DFT results

compound, symmetry, theory, remark, total spin moment per formula unit [μB]
Cu5EuLi3, "R32, No. 155", DFT (r2SCAN), -, 0.00
MgFeIr2, Fm-3m, SOGGA, -, 4.05
Ni2Co3, "R-3m, No. 166", DFT (PBEsol), -, 6.10
InSbTe2, "R-3m, No. 166", DFT (r2SCAN), -, 0.00
BeNa2S2, "Ibam, No. 72", r2SCAN+rVV10, -, 0.00
K2Li3InTe4, Ibam, HSEsol, -, 0.00
Cs2SnH2F4, I4/mmm, r2SCAN+rVV10, -, 0.00
Fe4Ni3PtSi16, I4/mmm, DFT (r2SCAN), -, 0.00
Fe3Li2TeO8, "C2/m, No. 12", r2SCAN+U, -, 0.00
cubic lanthanum cobalt oxide, -, DFT (r2SCAN), doubtful; other calculations of this phase find no net moment, 1.58
Cu4Ru2Si, "Cmc2_1, No. 36", DFT (r2SCAN), -, 0.00
Mn8O13F3, "Pm, No. 6", r2SCAN+U, -, 0.00